Calculated properties

Task: estimate the r²SCAN result for NaLiBeF4 (space group Pnma, no. 62).
Answer: F_vib(50 K) 66 meV/atom, F_vib(100 K) 64 meV/atom, F_vib(200 K) 55 meV/atom, F_vib(298 K) 38 meV/atom, F_vib(600 K) -51 meV/atom and F_vib(1000 K) -224 meV/atom

Task: estimate the r²SCAN result for cubic double perovskite Ba2YIrO6.
Answer: F_vib(50 K) 52 meV/atom, F_vib(100 K) 50 meV/atom, F_vib(200 K) 37 meV/atom, F_vib(298 K) 15 meV/atom, F_vib(600 K) -91 meV/atom and F_vib(1000 K) -288 meV/atom

Q: What does r²SCAN give for NaYRuH6 (space group F-43m)?
A: The F_vib(50 K) is 146 meV/atom, the F_vib(100 K) is 145 meV/atom, the F_vib(200 K) is 139 meV/atom, the F_vib(298 K) is 129 meV/atom, the F_vib(600 K) is 73 meV/atom and the F_vib(1000 K) is -43 meV/atom.

Q: What does r²SCAN give for BaGe2 (space group Pnma)?
A: The F_vib(50 K) is 20 meV/atom, the F_vib(100 K) is 13 meV/atom, the F_vib(200 K) is -15 meV/atom, the F_vib(298 K) is -55 meV/atom, the F_vib(600 K) is -221 meV/atom and the F_vib(1000 K) is -501 meV/atom.

Q: What does r²SCAN give for SbO(AsO4) (space group P212121, no. 19)?
A: The F_vib(50 K) is 79 meV/atom, the F_vib(100 K) is 78 meV/atom, the F_vib(200 K) is 70 meV/atom, the F_vib(298 K) is 55 meV/atom, the F_vib(600 K) is -23 meV/atom and the F_vib(1000 K) is -181 meV/atom.

Task: estimate the r²SCAN result for RhTaO4 (space group I41md, no. 109).
Answer: F_vib(50 K) 73 meV/atom, F_vib(100 K) 71 meV/atom, F_vib(200 K) 64 meV/atom, F_vib(298 K) 49 meV/atom, F_vib(600 K) -31 meV/atom and F_vib(1000 K) -192 meV/atom

Task: estimate the r²SCAN result for ScWN3 (space group P21/m, no. 11).
Answer: F_vib(50 K) 77 meV/atom, F_vib(100 K) 76 meV/atom, F_vib(200 K) 68 meV/atom, F_vib(298 K) 53 meV/atom, F_vib(600 K) -26 meV/atom and F_vib(1000 K) -184 meV/atom

Task: estimate the r²SCAN result for TbNiGa2 (space group Cmcm, no. 63).
Answer: F_vib(50 K) 27 meV/atom, F_vib(100 K) 23 meV/atom, F_vib(200 K) 2 meV/atom, F_vib(298 K) -30 meV/atom, F_vib(600 K) -172 meV/atom and F_vib(1000 K) -420 meV/atom

Task: estimate the r²SCAN result for Zn2TeO5 (space group C2/c, no. 15).
Answer: F_vib(50 K) 67 meV/atom, F_vib(100 K) 65 meV/atom, F_vib(200 K) 55 meV/atom, F_vib(298 K) 38 meV/atom, F_vib(600 K) -50 meV/atom and F_vib(1000 K) -222 meV/atom

Q: What does r²SCAN give for VPd2 (space group Immm, no. 71)?
A: The F_vib(50 K) is 30 meV/atom, the F_vib(100 K) is 27 meV/atom, the F_vib(200 K) is 10 meV/atom, the F_vib(298 K) is -19 meV/atom, the F_vib(600 K) is -150 meV/atom and the F_vib(1000 K) is -384 meV/atom.

Task: estimate the r²SCAN result for K2Se2O7 (space group C2/c, no. 15).
Answer: F_vib(50 K) 65 meV/atom, F_vib(100 K) 61 meV/atom, F_vib(200 K) 46 meV/atom, F_vib(298 K) 23 meV/atom, F_vib(600 K) -84 meV/atom and F_vib(1000 K) -280 meV/atom

Task: estimate the r²SCAN result for lithium hydride (LiH) (space group Fm-3m, no. 225).
Answer: F_vib(50 K) 115 meV/atom, F_vib(100 K) 114 meV/atom, F_vib(200 K) 112 meV/atom, F_vib(298 K) 104 meV/atom, F_vib(600 K) 56 meV/atom and F_vib(1000 K) -57 meV/atom